Simulation summary

RPBE gives the (001) surface of Pd2Cu8AgAu13 [Cmm2] (slab: large) an E_ad of O using RPBE of 2.60 eV, a ΔE_ads(OOH) at the RPBE level of 4.30 eV and a difference in adsorption energy (O minus OOH) calculated with the RPBE functional of -1.70 eV.

RPBE predicts that RbPt2Te3(0001) surface [R-3m, no. 166] (remark: relaxed again to a c axis 10% longer than its try's) has an E_ad of O using RPBE of 1.787 eV, a ΔE_ads(OOH) at the RPBE level of 4.37 eV and a difference in adsorption energy (O minus OOH) calculated with the RPBE functional of -2.59 eV.